## La₃MnRuS₇ in P2₁, monoclinic
HSE06 hybrid DFT results
computed band gap: 0.60 eV

## CaLa5 in P4/mmm
DFT (PBEsol) results
density of states within about 0.2 eV of the Fermi level: 1.523 states/eV per atom
shear modulus (Hill average): 15.45 GPa
Young's modulus (Hill average): 38.51 GPa
elastic constant C11: 51.42 GPa
elastic constant C12: 3.64 GPa
elastic constant C13: 19.52 GPa

## LaRuSn₂ in P2₁/m, monoclinic
r2SCAN meta-GGA results
electrons per atom (filled shells, Sn 5s): 1.3
band centre from the Fermi level (filled shells, Sn 5s): -7.80 eV
electrons per atom (filled shells, Sn 5p): 2.6
band centre from the Fermi level (filled shells, Sn 5p): -2.87 eV

## β-ZnP₂ in P2₁/c, monoclinic, Ni interstitial (Niᵢ)
the study of a defect (r²SCAN, against HSE06's band edges) results
defect's formation energy in mid-gap, under the growth that favours it: 1.54 eV
interstitial's formation energy in mid-gap, from its element: 0.95 eV